cesium potassium gold chloride CsKAu$_2$Cl$_8$ (C2, monoclinic), sheared by +4.5% between the [010] and [001] axes
functional: WC
calculated E$_g$^dir: 1.866 eV

Mg$_2$Ag$_5$Au$_5$ intermetallic (C2/m, monoclinic)
functional: r2SCAN
perceptual lightness L*: 91
CIELAB red-green coordinate a*: 1
CIELAB yellow-blue coordinate b*: 16
CIELAB chroma: 16

Rb2TlCO3F (P21/m)
functional: SG4
mean atomic volume: 19 Å3/atom

Co2NiAl3 (P4/mmm)
functional: PBEsol
mean density of states in a window of roughly ±0.4 eV centred on E$_F$: 0.539 states/eV per atom